Calculated properties

With DFT (r2SCAN), we obtain for D022 vanadium trialuminide a conventional cell volume of 115.3 Å³, a number of formula units Z of 2 and a volume per atom of 14.41 Å³.
Calculations on silicon carbide (Imm2, no. 44) with GFN1-xTB (tight binding) yield a unit cell volume of 138.1 Å³ and a number of atoms in the cell of 12.
With DFT (PBEsol), we obtain for D019 Zr3Al a unit cell volume of 163.2 Å³ and a number of atoms in the cell of 8.
With PBE+D3(BJ), we obtain for tin disulfide (P4_2/mnm, no. 136) a unit-cell volume of 140.1 Å³ and a number of atoms in the cell of 6.